r2SCAN shifted to the HSE06 gap predicts that Ba2PdZrO6 (Fm-3m) has a threshold energy for direct absorption of 10 per micrometer of 3.44 eV, a direct contribution to the absorption coefficient at 589 nm of 0.00 per μm and an ideal solar cell efficiency η (thickness L = 0.5 μm, direct absorption) of 5.2 %.
r2SCAN gives Na2ZnGeO4 (No. 7) (remark: signs depend on the cell's orientation) a piezoelectric strain tensor component d31 of 0.4 pC/N, a piezoelectric strain tensor component d32 of -0.5 pC/N, a piezoelectric strain tensor component d33 of 0.0 pC/N and a piezoelectric strain tensor component d35 of -7.4 pC/N.
r2SCAN predicts that La3Pt8Sn (No. 160) has a real part of the dielectric function at 633 nm of 7.7 and an absorptive part ε2 of the complex permittivity for 633 nm light of 26.
r2SCAN predicts that a small electron polaron in fergusonite yttrium orthoniobate (No. 15) has a polaron stabilization energy of 0.65 eV, an energy level below the conduction band minimum of 1.60 eV, a lattice distortion energy of 0.95 eV and a hopping barrier of 0.22 eV.
isotropic Eliashberg theory in r2SCAN gives Pd3S (No. 63) a Tc (iso. Eliashberg, r2SCAN, incl. any SOC correction) of 0.0 K.
r2SCAN gives monoclinic tridymite (silicon dioxide) (No. 9) a conduction-band effective mass at 16° from [101] of 0.55 m₀, an electron effective mass along [010] of 0.56 m₀ and a [10−1]-direction electron mass of 0.56 m₀. In the lab, SiO2 (amorphous) shows an electron mass of 0.5 m_e (film, tunnelling effective mass, thermally grown thin oxide, Fowler-Nordheim tunnelling).
r2SCAN predicts that Bi7Nb3O18 (No. 1) has a density of 8.20 g cm⁻³.
r2SCAN+rVV10 predicts that Rb5AuSe2 (No. 140) has an average volume per atom of 35 Å^3/atom.
r2SCAN+rVV10 predicts that Cs2HgIBr3 (No. 11) has an electron effective mass in a direction tilted 9 degrees from the c axis of 0.50 m₀, an electron effective mass along [010] of 0.52 m₀ and an electron mass in a direction 9° away from the perpendicular to the b–c plane of 0.84 m₀.
r2SCAN+rVV10 gives Cu2CdGeTe2Se2 (No. 5) a distance to the convex hull of 21 meV atom⁻¹, an E_coh of 3.30 eV per atom, a density of 5.93 g cm⁻³ and an energy of formation including the spin-orbit interaction of -0.286 eV per atom.
HSE06 predicts that Tl2SnF6 (No. 164) has a computed minimum direct band gap of 5.55 eV, a computed energy gap including spin-orbit interaction of 5.35 eV and a computed direct band gap with SOC of 5.41 eV.
HSE06 predicts that YScSeS (No. 8) has a formation enthalpy of -2.0 eV per atom.
r2SCAN+U predicts that AgCu2MgO2(SeO4)2 (No. 1) has a Curie–Weiss temperature of 28 K.
r2SCAN gives Ba3PaZr2O9 (No. 164) a DOS(EF) (with SOC) of 0.21 per eV per atom.
r2SCAN+rVV10 predicts that dirubidium tetrathiomolybdate (No. 62) has a distance to the convex hull of 0.0 meV atom⁻¹, an E_coh of 3.99 eV per atom and a density of 3.18 g cm⁻³.
r2SCAN predicts that CaNi4P2 (P42/mnm) has a C11 of 237 GPa, a C12 of 110 GPa, a C13 of 130 GPa, a C33 of 261 GPa, a C44 of 101 GPa and a C66 of 95.5 GPa.